Computed values

| formula | method | remark | n-type barrier height [eV] | p-type barrier height [eV] |
|---|---|---|---|---|
| VPd3/AlGaSb2(001) Schottky contact | r²SCAN with HSE06 band edges | this method failed its lab check | 0.44 | 0.41 |